crystal & symmetry & case & method & remark & result & experiment \\
\hline
C$_{9}$H$_{7}$Mo$_{2}$N$_{7}$O$_{6}$ & P$\bar{1}$ & - & r2SCAN+rVV10 & - & single-crystal elastic constant C11 27.7 GPa; single-crystal elastic constant C12 12.6 GPa; single-crystal elastic constant C13 23.9 GPa; single-crystal elastic constant C22 77.2 GPa; single-crystal elastic constant C23 4.4 GPa; single-crystal elastic constant C33 57.8 GPa & - \\
intermetallic La$_{3}$AgZn$_{2}$ & P4/mmm & (0 0 1)-oriented surface, outermost layer La, subsurface Zn, La and Zn & DFT (r2SCAN) & - & E$_{vac}$ − E$_{F}$ 2.9 eV & - \\
Ga$_{2}$TeS$_{4}$ & I4/m & O on the S site (OS) & r2SCAN+rVV10 with HSE06 band edges & further charges may be stable & unpaired electron number in the q = +1 state 1; unpaired electron number in the q = 0 state 0.00 & - \\
intermetallic LaNi$_{2}$Zn & Pmmn & - & DFT (r2SCAN) & - & Bader volume averaged over La sites 23.1 Å³; Bader volume averaged over Ni sites 16.3 Å³; Bader volume averaged over Zn sites 16.1 Å³ & - \\
Sr4BiTe3 & Pm-3m & - & r2SCAN+rVV10 & - & μ$_{0M}$ 0.005 T; spin polarization at the Fermi level -5 % & - \\
cubic SrHfO3 & Pm-3m & electrons & r2SCAN+SOC & - & peak relaxation-time-normalized power factor at 300 K with S at least 100 μV K⁻¹ in absolute value 7.1 ×10¹⁰ W/(m K² s); peak relaxation-time-normalized power factor at 600 K with S at least 100 μV K⁻¹ in absolute value 25 ×10¹⁰ W/(m K² s) & - \\
bismuth tin telluride (Bi$_{2}$SnTe$_{4}$) & R$\bar{3}$m & - & r2SCAN and r2SCAN+rVV10 & - & highest polar longitudinal optical phonon frequency 142 cm-1 & - \\
lead mercury neptunium oxide (Pb$_{2}$HgNpO$_{6}$) & R3 & - & DFT (r2SCAN) & - & formation energy relative to the convex hull 65 meV per atom; cohesion energy 4.52 eV per atom; crystal density 9.99 g/cc; formation energy per atom including spin-orbit coupling -1.732 eV per atom & - \\
Cu$_{2}$PS$_{4}$ & I$\bar{4}$2m & - & DFT (r2SCAN) & - & (V$_{xx}$ − V$_{yy}$)/V$_{zz}$ at the S site 0.37; magnitude of C$_{Q}$(S) 27.3 MHz; S NQR frequency ν$_{NQR}$ (highest line) 14.0 MHz & - \\
zinc indium tantalum nitride (Zn$_{2}$InTaN$_{4}$) & Pmn2$_{1}$ & - & DFT (r2SCAN) & - & Raman shift of the strongest line 811 cm-1; strongest Raman peak area as % of total spectral area 31; Raman scattering efficiency of the most intense mode 430 ×10⁻⁹ per cm per sr; Raman efficiency summed over all modes 1400 ×10⁻⁹ per cm per sr; mean optical dielectric constant 6.15 & - \\
ordered Hf$_{0.5}$Zr$_{0.5}$O$_{2}$ & Pc & La on the Zr site neighboring Al on the Hf site (LaZr–AlHf), compositionally ordered alloy & PBE0 & Al_Hf–La_Zr(0) can rearrange into a lower defect; the host may rearrange around Al_Hf–La_Zr(0); Al_Hf–La_Zr can rearrange into a lower defect & binding energy E$_{b}$ (energy released on pairing) for $\mathrm{Al_{Hf}}^{×}$ + $\mathrm{La_{Zr}}^{×}$ → ($\mathrm{Al_{Hf}}$–$\mathrm{La_{Zr}}$)$^{×}$ 1.45 eV & - \\
intermetallic Mg$_{2}$Au$_{3}$Ga$_{2}$ & C2/m & - & DFT (r2SCAN) & - & electronic density of states N(E$_{F}$) with SO coupling 0.25 per eV per atom & - \\
NiSO$_{4}$ & Cmcm & - & PBE+D3 & D3 may have made this false & ΔH$_{f}$ -1.1 eV per atom & formation enthalpy = -216 kcal/mol (298 K) \\
Ru(10$\bar{1}$0) covered by Ti$_{5}$Te$_{4}$(110) & - & - & r2SCAN+rVV10 & - & work of separation 2.62 J/m2; shortest distance across the interface 2.33 Å; contact potential difference Φ(Ti$_{5}$Te$_{4}$) − Φ(Ru) -1.04 eV & - \\
Ti13Ni2 & P-1 & - & DFT (r2SCAN) & - & DOS(E$_{F}$) 1.03 per eV per atom & - \\
RuPd12Pt3 & P4/mmm & - & DFT (r2SCAN) & - & μ$_{0M}$ 0.37 T; spin polarization at the Fermi level -31 % & - \\
LaVO4 & P21/c & interstitial La & r2SCAN with HSE06 band edges & - & transition level ε(2+/3+) measured from the VBM 3.38 eV; transition level ε(2+/3+) measured down from the CBM 1.77 eV; transition level ε(+/2+) measured from the VBM 3.47 eV; transition level ε(+/2+) measured down from the CBM 1.68 eV; transition level ε(0/+) measured from the VBM 3.79 eV; transition level ε(0/+) measured down from the CBM 1.36 eV & - \\
hafnium tin titanium sulfide (HfSn$_{2}$TiS$_{8}$) & C2/m & +3.6% (001) biaxial strain & hybrid DFT (HSE06) & - & theoretical direct gap E$_{g}$,dir 0.649 eV; E$_{strain}$ 17.16 meV per atom; mean in-plane normal stress in the tension-positive convention 3.326 GPa & - \\
ordered Rb$_{1.5}$Na$_{0.5}$CoCl$_{4}$ & P-3m1 & - & r2SCAN+U+rVV10 & - & formation energy relative to the convex hull 29 meV per atom; crystal density 2.82 g/cc & - \\
scheelite-type YVO$_{4}$ & - & Zr on the Y site ($\mathrm{Zr_{Y}}$), in the growth limit that most favours this defect & r2SCAN with HSE06 band edges & further charges may be stable & defect formation energy at the valence band maximum (q = +1) -2.62 eV; defect formation energy at the valence band maximum (q = 0) 0.75 eV & - \\
cobalt vanadium silicide (Co$_{2}$VSi) & P4/mmm & - & DFT (r2SCAN) & - & Co 3d PDOS at E$_{F}$ (states/eV/Co atom) 0.45; V 3d PDOS at E$_{F}$ (states/eV/V atom) 0.78; Si 3p PDOS at E$_{F}$ (states/eV/Si atom) 0.041 & - \\
Li2InAl & F-43m & - & r2SCAN, from the optical spectrum & - & ω$_{p}$,intra 2.50 eV & - \\
BrF$_{4}$·2HF & Pc & - & r2SCAN+rVV10 & - & m*$_{h}$,a 6.8 mₑ & - \\
intermetallic Ta$_{2}$MnRu & P4/mmm & - & DFT (r2SCAN) & - & Ta 5d PDOS at E$_{F}$ (states/eV/Ta atom) 0.62; Mn 3d PDOS at E$_{F}$ (states/eV/Mn atom) 0.35; Ru 4d PDOS at E$_{F}$ (states/eV/Ru atom) 0.88 & - \\
RhNiP & F-43m & - & DFT (r2SCAN) & - & crystal density 8.278 g/cc; average nearest-neighbor distance 2.324 Å; lattice parameter a 5.366 Å; average Rh-site bond length (4 nearest neighbors) 2.324 Å & - \\
K2AgSb & Cmcm & -2.25% uniaxial strain along [100] & DFT (r2SCAN) & - & maximum first-shell Sb–neighbour separation r$_{max}$ 2.705 Å; mean lateral strain ε$_{lat}$ 0.308 % & - \\
TaTiAu8 & Cmmm & - & hybrid DFT (HSE06) & - & electronic density of states near the Fermi level (within about 0.2 eV) 0.398 states/eV per atom & - \\
lithium gallium bromide (LiGaBr$_{4}$) & P2$_{1}$/c & (0 0 1)-oriented surface, outermost layer Br, subsurface Br and Li & r2SCAN+rVV10 & - & outward relaxation of surface Br atoms relative to the slab center 0.09 Å & - \\
terbium platinum germanide (TbPtGe$_{2}$) & Immm & - & DFT (r2SCAN) & - & colour parameter L* 75; CIELAB a* 0.00; b* 1; C* 1 & - \\
4H-SiC & - & N interstitial neighboring As on the Si site ($\mathrm{N_{i}}$–$\mathrm{As_{Si}}$) & hybrid DFT (HSE06) & shallow levels aren't counted & highest stable charge state 2 e; most negative thermodynamically stable charge state 0 e & - \\
barium platinum titanium oxide (Ba$_{4}$PtTi$_{3}$O$_{12}$) & P3m1 & - & DFT (r2SCAN) & - & shortest Ti–O bond length 1.91 Å; shortest Pt–O bond length 1.99 Å; shortest Ba–O bond length 2.73 Å & - \\
rubidium arsenide (RbAs) & P2$_{1}$2$_{1}$2$_{1}$ & - & r2SCAN+rVV10 & - & F$_{vib}$(50 K) 17 meV per atom; F$_{vib}$(100 K) 9 meV per atom; F$_{vib}$(200 K) -23 meV per atom; F$_{vib}$(298 K) -66 meV per atom; F$_{vib}$(600 K) -242 meV per atom; F$_{vib}$(1000 K) -536 meV per atom & - \\